r2SCAN run on Sr₂MgAu₂ (space group P4/mbm, No. 127) finished: distance to the convex hull = 49 meV per atom, E_coh per atom = 3.09 eV per atom, total density of states (TDOS) at EF = 0.54 per eV per atom, γ_bare = 6.35 mJ/(mol K²), crystal density = 7.01 g cm⁻³, formation energy with SOC = -0.656 eV per atom
r2SCAN run on Ag₁₄GaSn (space group Amm2, No. 38) finished: distance to the convex hull = 25 meV per atom, E_coh per atom = 2.87 eV per atom, total density of states (TDOS) at EF = 0.26 per eV per atom, γ_bare = 9.8 mJ/(mol K²), crystal density = 9.99 g cm⁻³, formation energy with SOC = 0.021 eV per atom